Simulation summary

At the DFT (r2SCAN) level, RhCa₂N₂ (I4/mmm, #139) shows a mean interband ε″ (800–2500 nm) of 13.

According to DFT (r2SCAN), Zr4CS5 (C2/m) has a formation energy of -1.67 eV atom⁻¹.

According to r2SCAN with HSE06 band edges, the point defect Hᵢ in orthorhombic W₃Sc₂O₁₂ (at the chemical potential limit most favorable to the defect) has a defect formation energy E^f for a mid-gap Fermi level of 0.52 eV.

At the HSE06 + SOC level, hole carriers in Al₃YC₃ (P6₃/mmc, #194) shows an absolute Seebeck coefficient S(T = 300 K) at doping level N = 1e+18 cm⁻³ of 405 μV/K, an absolute Seebeck coefficient S(T = 300 K) at doping level N = 1e+19 cm⁻³ of 214 μV/K and an absolute Seebeck coefficient S(T = 300 K) at doping level N = 1e+20 cm⁻³ of 70 μV/K.

According to DFT (r2SCAN), K7SrY2B15O30 (R32) has a CBM effective mass of 0.64 m0.

According to hybrid DFT (HSE06), Hg2RuBr8 (P-1) has a calculated minimum vertical gap between the valence and conduction bands of 1.30 eV.

According to DFT (r2SCAN), the C_O–Nb_Hf center in monoclinic HfO₂ (P2₁/c, #14) has a lowest obtained energy ΔE_min at 3.84 Å defect spacing and charge -1, measured from the closest-pair configuration of 1.22 eV, a lowest obtained energy ΔE_min at 4.02 Å defect spacing and charge -1, measured from the closest-pair configuration of 1.26 eV, a lowest obtained energy ΔE_min at 4.24 Å defect spacing and charge -1, measured from the closest-pair configuration of 1.27 eV, a lowest obtained energy ΔE_min at 4.36 Å defect spacing and charge -1, measured from the closest-pair configuration of 1.32 eV, a lowest obtained energy ΔE_min at 4.45 Å defect spacing and charge -1, measured from the closest-pair configuration of 1.24 eV and a lowest obtained energy ΔE_min at 4.49 Å defect spacing and charge -1, measured from the closest-pair configuration of 1.09 eV.

At the PET-OMAD-S (machine-learned potential) level, Cu₂BaAs₂ (P4/nmm, #129) ([001]–[100] shear strain: +1.2%) shows a lowest zone-centre optic mode frequency (negative when imaginary) of 32.51 cm⁻¹.

At the DFT (r2SCAN) level, TiZn₂ON₂ (Cmc2₁, #36) shows a nearest-neighbour Ti–N distance of 1.84 Å, a nearest-neighbour Ti–O distance of 1.93 Å and a nearest-neighbour Zn–N distance of 1.98 Å.

At the DFT (r2SCAN) level, MoNb₄S₈ (P6₃/mmc, #194) shows a shear modulus of 67.8 GPa, a Young modulus of 164 GPa, a ν of 0.21, a theoretical density of 5.03 g/cm3, a bulk modulus B of 92.3 GPa and a universal elastic anisotropy (AU) of 0.11.

According to RPBE, marcasite FeTe₂ (Pnnm, #58) has a magnetic moment per atom of 0.00 Bohr magnetons per atom.

At the r2SCAN+rVV10 level, BiSiTe₃ (P3̄1m, #162) (calculated at 300 K) shows a median mean free path of heat carriers of 57 nm, a median group velocity of heat-carrying phonons of 1.4 km/s and a median τ of heat-carrying phonons of 30 ps.

At the r2SCAN+rVV10 level, Sb₃SeS₃ (P1̄, #2) shows an average volume per atom of 27.6 Å³ per atom.

At the r2SCAN with HSE06 band edges level, Y on W's site in YWN3 (C2/c) shows a number of unpaired spins in charge state +3 of 0.00, a number of unpaired spins in charge state +2 of 1, a number of unpaired spins in charge state +1 of 0.00 and a number of unpaired spins in charge state -3 of 0.00.

According to r2SCAN+U, Co₂Ba₂F₁₁ (P3₂, #145) has a magnetic moment per atom of 0.07 Bohr magnetons per atom.

According to r2SCAN with HSE06 band edges, the point defect F_O in MoSr₃O₆ (P2₁/c, #14) (4e (0.4, 0.24, 0.06), under optimal growth conditions for forming this defect) (remark: further charges may be stable) has a defect formation energy of the +1 charge state for EF at the valence band edge of -2.85 eV and a defect formation energy of the 0 charge state for EF at the valence band edge of 0.07 eV.

At the rVV10 level, BiGa₃SeTe₅ (Cm, #8) (same cell size and shape as BiSb₃SeTe₅) shows a lowest zone-centre optic mode frequency (negative when imaginary) of 30.75 cm⁻¹.

According to hybrid DFT (HSE06), IrBa₂O₄ (I4/mmm, #139) ([100]–[001] shear strain: +2.4%) has a lowest zone-centre optic mode frequency (negative when imaginary) of 94.55 cm⁻¹.

According to DFT (r2SCAN), Sn2SiGe5 (Cm) has a formation energy of 0.09 eV atom⁻¹.

According to r2SCAN+rVV10, PtGeS₃ (C2/m, #12) (calculated at 300 K) has a lattice thermal conductivity along the a axis within a single 100 nm grain of 0.95 W/mK, a lattice contribution to the thermal conductivity along b within one grain of size 100 nm of 29 W/mK and a κL along c in a single 100 nm grain of 1.2 W/mK.

According to DFT (r2SCAN), CoFeTa (Imma, #74) has a partial DOS of Ta 5d states at EF per eV and Ta atom of 1.58, a partial DOS of Fe 3d states at EF per eV and Fe atom of 0.73 and a partial DOS of Co 3d states at EF per eV and Co atom of 0.84.

At the DFT (r2SCAN) level, GaIn₅Ag₄ (C2/m, #12) shows an ε″ (interband, 3 eV) of 6.7 and an ε″ (interband, 5 eV) of 2.2.

According to DFT (r2SCAN), TaScLa₂O₇ (Imma, #74) (calculated at 300 K) has a percentage ratio of third-order to harmonic forces under classical thermal sampling of 15, a 100 × τ_4ph⁻¹/τ_total⁻¹ for heat-carrying modes of 14 and a wave-like tunneling share of κL in percent of 32.

According to DFT (r2SCAN), SnAg₂SrSi (I4mm, #107) has a ratio of absorption cross-section to particle volume for a small sphere suspended in water at wavelengths of 400 to 700 nm of 17 μm²/μm³ and a ratio of absorption cross-section to particle volume for a small sphere suspended in water at wavelengths of 700 to 1350 nm of 11 μm²/μm³.

According to DFT (r2SCAN), NbPd6Au (P4/mmm) (remark: metallic, and in good metals electrons carry most of the heat) has a ratio of bulk to shear moduli (K/G) of 2.74, a speed of sound (longitudinal) of 4.74 km/s, a transverse acoustic velocity of 2.35 km/s, an average sound speed v_avg of 2.63 km/s, a Debye characteristic temperature of 315 K and a minimum lattice thermal conductivity κ_min of 0.85 W/mK.

According to DFT (r2SCAN), SrB12H12 (P31c) has an E above hull of 0.0 meV/atom, an E_coh of 4.55 eV atom⁻¹ and a theoretical density of 1.55 g/cm3.

According to hybrid DFT (HSE06), the point defect Cᵢ in melt-quenched amorphous HfSiNO (atomic ratio Hf:Si:N:O = 18.2:18.2:18.2:45.5) (average over sites) (remark: this method failed its lab check in oxides; a learned potential made the glass) has a transition level ε(0/−) measured from the VBM of 2.79 eV, a transition level ε(0/−) measured down from the CBM of 1.59 eV, a transition level ε(−/2−) measured from the VBM of 2.61 eV, a transition level ε(−/2−) measured down from the CBM of 1.78 eV, a transition level ε(2+/0) measured from the VBM of 2.27 eV and a transition level ε(2+/0) measured down from the CBM of 2.11 eV.

At the PBEsol+DMFT level, Ti₆C₃O₂ (C2/m, #12) shows a largest lasting magnetic moment of any d shell in the paramagnetic regime of 0.068 Bohr magnetons, a largest equal-time local magnetic moment of any d shell of 1.535 Bohr magnetons and a m*/m_band of 1.160.

According to r2SCAN+rVV10, NaK₂RbCl₄ (Cmcm, #63) has a modulus of the potassium nuclear quadrupole coupling e²Qq/h of 1.30 MHz, a frequency of the uppermost K NQR line of 0.654 MHz, an EFG tensor eigenvalue Vzz for Na of 0.41 ×10²¹ V/m², an electric field gradient asymmetry η at the sodium nucleus of 0.44, a modulus of the sodium nuclear quadrupole coupling e²Qq/h of 1.03 MHz and a frequency of the uppermost Na NQR line of 0.532 MHz.

According to r2SCAN + SOC, CoAsS (Pmn2₁, #31) (remark: The undoped crystal's own electrons and holes change the coefficient by 10 μV/K or more up to 10¹⁹ per cm³ at 300 K, up to 10²⁰ at 600 K and up to 10²⁰ at 900 K, and the second set's often at heavier doping and lower temperature too. Those values hang on the gap, and on giving electrons and holes the same relaxation time. r2SCAN usually makes a gap too narrow. HSE06 gives these bands a gap of 0.78 eV) has an intrinsic Saa(300 K) of 131 μV/K, an intrinsic Saa(600 K) of 99 μV/K, an intrinsic Saa(900 K) of 77 μV/K, an undoped thermopower at 300 K with ∇T along b of 67 μV/K, an undoped thermopower at 600 K with ∇T along b of 6 μV/K and an undoped thermopower at 900 K with ∇T along b of -31 μV/K.

According to DFT (r2SCAN), CaSrSe₆ (P4̄, #81) (same cell size and shape as SrCaS₆) has a static dielectric constant of 17.7.

According to DFT (r2SCAN), Sc5Sb2As2 (Cmce) has a Drude plasma frequency of 1.65 eV, a root-mean-square Fermi velocity of 1.95 ×10⁵ m/s, a product of electrical resistivity ρ and carrier mean free path λ of 38.2 ×10⁻¹⁶ Ω m², a minimum plasma frequency of 1.53 eV, a Drude plasma energy (maximum over directions) of 1.75 eV and an electrical resistivity times electron mean free path (ρ·λ) for transport along the best axis of 34.5 ×10⁻¹⁶ Ω m².